First-principles data

crystal  symmetry  theory  result
BaPbCl2F2  P4mm  the study of doping limits (r²SCAN, against HSE06's band edges)  n-type doping limit below the conduction-band bottom 1.19 eV; p-type doping limit above the valence-band top 0.66 eV; higher doping limit 1.19 eV
orthorhombic perovskite LaGaO3  -  the study of doping limits (r²SCAN, against HSE06's band edges)  n-type doping limit below the conduction-band bottom 1.12 eV; p-type doping limit above the valence-band top 1.16 eV